Calculated properties

MS-B86bl gives SrYAg2 [P4/mmm] a unit cell volume of 108.5 Å³, a number of atoms in the cell of 4 and a volume per atom of 27.14 Å³. optB88-vdW predicts that 1T-platinum ditelluride (remark: doubtful: it relaxed to a cell whose proportions differ from the given one's by over 8%) has a unit-cell volume (3 atoms) of 79.88 Å³. PBE gives KLaTe2 [R-3m] a unit-cell volume (hexagonal axes) of 476.3 Å³ and a number of formula units Z of 3. PBEsol gives BeZnCuGaS4 [I-4] a volume of the unit cell (Z = 2) of 277.9 Å³. MACE-MPA-0 (machine-learned potential) gives TiRu3Nb2 [P-3m1] a volume of the conventional unit cell of 93.44 Å³ and a number of formula units Z of 1. rev-vdW-DF2 gives ZrPI [C2/m] a cell volume of 326.5 Å³ and a number of atoms in the cell of 12. r2SCAN gives Mg29Hf6BiN4 [P3m1] a unit cell volume (Z = 1) of 824.0 Å³. PET-MAD-S 1.6 (machine-learned potential) gives ordered InAl0.5Ga0.5Se3 [P1] a unit-cell volume of 274.7 Å³ and a number of atoms in the cell of 10. LDA predicts that Na2LiInBr2Cl4 [P1] has a volume of the unit cell of 242.0 Å³, a number of formula units Z of 1 and a volume per atom of 24.20 Å³. vdW-DF-cx predicts that BiSb2Te3 [P-3m1] has a conventional cell volume (Z = 2) of 392.5 Å³. PBE+D3(BJ) gives TiSnSe4 [C2/m] a cell volume V (Z = 2) of 278.1 Å³ and a volume per atom of 23.18 Å³. r2SCAN gives CaC2 [R-3m] a unit cell volume (hexagonal axes) of 378.5 Å³, a number of atoms in the cell of 27 and a volume per atom of 14.02 Å³.